DFT results

r²SCAN run on Sr3GeO5 [I4/mcm] finished: me* in the ab plane = 0.44 m_e, electron effective mass along c = 0.39 m_e